[HSE06 hybrid DFT] CV₂ (space group No. 164), +2.4% strain applied along the [11-20] axis (remark: doubtful: the cells may differ in a second way, such as a distortion that only some of them made, so their differences needn't come from the stated change): minimum optical phonon frequency ω_min at the Γ point (imaginary modes negative) = 246.2 cm^-1
[HSE06 hybrid DFT] AgCuMgSc (space group No. 216): minimum optical phonon frequency ω_min at the Γ point (imaginary modes negative) = 84.67 cm^-1
[DFT (PBEsol)] Al₂As₂InN (space group No. 119): minimum optical phonon frequency ω_min at the Γ point (imaginary modes negative) = 53.48 cm^-1
[AM05] B₂NP (space group No. 160): minimum optical phonon frequency ω_min at the Γ point (imaginary modes negative) = 289.7 cm^-1
[SevenNet-l3i5 (machine-learned potential)] Sc2Ni2Si (space group Immm), -0.75% biaxial strain in the (001) plane: minimum optical phonon frequency ω_min at the Γ point (imaginary modes negative) = 128.2 cm^-1
[DFT (PBEsol)] GaNbO4 (space group C2/m), +1.5% biaxial strain in the (010) plane: minimum optical phonon frequency ω_min at the Γ point (imaginary modes negative) = 113.9 cm^-1
[PET-MAD-S 1.6+D3(BJ) (machine-learned potential)] Ga3BAs4 (space group P-4m2), on the lattice of Ga3BP4: minimum optical phonon frequency ω_min at the Γ point (imaginary modes negative) = 63.05 cm^-1
[r2SCAN meta-GGA] Co₆Sc₃TiZr₂ (space group No. 65), (001) plane strained biaxially by +2.4%, remaining dimensions unchanged (remark: doubtful): minimum optical phonon frequency ω_min at the Γ point (imaginary modes negative) = 108.6 cm^-1
[DFT-LDA] Sn₂YZn (space group No. 129), +1% isotropic strain within the (001) plane: minimum optical phonon frequency ω_min at the Γ point (imaginary modes negative) = 50.29 cm^-1
[r2SCAN meta-GGA] AlO₄W (space group No. 65), -4.5% strain applied along the [001] axis: minimum optical phonon frequency ω_min at the Γ point (imaginary modes negative) = 148.8 cm^-1
[HISS] Ra2ZnTeO6 (space group Fm-3m): minimum optical phonon frequency ω_min at the Γ point (imaginary modes negative) = 106.5 cm^-1
[r2SCAN meta-GGA] ZrGeO4 (space group I41/a), +1.5% biaxial strain in the (001) plane: minimum optical phonon frequency ω_min at the Γ point (imaginary modes negative) = 170.4 cm^-1, one-third of the trace of the high-frequency dielectric tensor = 4.578, n_∞ (orientational average) = 2.140, Δn (n_e − n_o) = -0.065